Computed values

At the r2SCAN+rVV10 level, gadolinium-155 Mössbauer spectra of GdLiRb₂Cl₆ (Fm3̄m) shows a Gd isomer shift relative to the SmPd₃ source of 0.50 mm/s and an eQV_zz(Gd) of 0.00 mm/s.

According to r²SCAN, gadolinium-155 Mössbauer spectra of CrAg₂GdO₄ (P3̄m1) has a Gd isomer shift relative to the SmPd₃ source of 0.40 mm/s, an eQV_zz(Gd) of 1.93 mm/s, a Vzz(Gd) of 4.39 ×10²¹ V/m² and an electric field gradient asymmetry η at the gadolinium nucleus of 0.00.